Simulation summary

With HSE06, we obtain for C substituting for O (C_O) in MgS2O7 (No. 2) (site 2i at 0.22 0.52 0.86) a transition level ε(2+/+) measured from the VBM of 1.89 eV, a transition level ε(2+/+) measured down from the CBM of 5.98 eV, a transition level ε(+/0) measured from the VBM of 2.99 eV, a donor ionization energy (+/0) of 4.88 eV, an acceptor ionization energy (0/-) of 4.23 eV and a transition level ε(0/-) measured down from the CBM of 3.64 eV.
Calculations on Li substituting for Sr (Li_Sr) in WSrON2 (No. 1) (site 1a at 0.74 0.77 0.75) with r²SCAN with HSE06 band edges yield an acceptor ionization energy (0/-) of 0.01 eV and a transition level ε(0/-) measured down from the CBM of 1.40 eV.